MACE-MPA-0 (machine-learned potential) gives Sr2Pb2SiGe (Imma) a unit cell volume (24 atoms) of 741.4 Å³.